- indium(III) arsenide [P6_3/mmc, #194]: HSE06 unit cell volume (4 atoms) 92.64 Å³, volume per atom 23.16 Å³
- CuNiS2 [P42/mmc]: r2SCAN unit cell volume (8 atoms) 130.7 Å³
- TiNi6Ge6 [P6/mmm]: MACE-MPA-0 (machine-learned potential) unit cell volume (Z = 1) 174.5 Å³
- AsBaFHg [P4/nmm, #129]: vdW-DF-cx unit cell volume (Z = 2) 179.4 Å³, volume per atom 22.42 Å³
- ordered Ca5N2Se0.5S1.5 [P1, #1]: r2SCAN unit cell volume (18 atoms) 376.9 Å³, volume per atom 20.94 Å³
- Ca2O6SnZr [P4/mmm, #123]: SevenNet-l3i5 (machine-learned potential) unit cell volume 139.2 Å³, number of atoms in the cell 10
- Cr2Te4Zr [C2/m, #12]: r²SCAN+rVV10 unit cell volume 368.1 Å³, number of formula units Z 2, volume per atom 26.29 Å³
- Pb3CdS2Se2 [R3m]: SevenNet-0 (machine-learned potential) unit cell volume (hexagonal axes, Z = 3) 643.3 Å³, volume per atom 26.80 Å³
- Cu2La [P6/mmm, #191]: SevenNet-0 (machine-learned potential) unit cell volume (Z = 1) 61.66 Å³
- LaAg2Sn2 [I4/mmm]: PET-OMat-S (machine-learned potential) unit cell volume (10 atoms) 250.7 Å³
- MgIrAs2Se6 [C2/m]: r²SCAN+rVV10 unit cell volume (Z = 4) 946.0 Å³
- ordered Cs0.25K0.25Li0.5Br [I-4, #82]: r2SCAN unit cell volume 525.9 Å³, number of atoms in the cell 16
- As2BeSi [Pna2_1, #33]: r²SCAN+rVV10 unit cell volume 301.0 Å³, number of formula units Z 4
- Ba5F4Te3 [P4/mmm, #123]: r2SCAN unit cell volume 346.6 Å³, number of formula units Z 1, volume per atom 28.88 Å³
- molybdenum(VI) oxide [P6/mmm, #191]: r²SCAN+rVV10 unit cell volume (12 atoms) 177.7 Å³
- AlInLi2Te4 [C2, #5]: r²SCAN+rVV10 unit cell volume 999.0 Å³, number of formula units Z 4